Computed values

sylvanite AgAuTe$_{4}$(010) slab
functional: PET-MAD, on structures that it relaxed and DFT didn't
remark: on (010), next to Te
E$_{a}$(H$_{2}$O(g) dissociative adsorption, MLIP//MLIP): 1.43 eV
MLIP activation barrier E$_{a}$ for dissociation of adsorbed H$_{2}$O at MLIP-optimized geometries: 1.72 eV
transition-state energy for H$_{2}$O dissociation (MLIP energies and geometries): 1.43 eV
dissociative adsorption energy of H$_{2}$O with fragments on neighboring sites, relaxed and evaluated with a machine-learned potential: 1.41 eV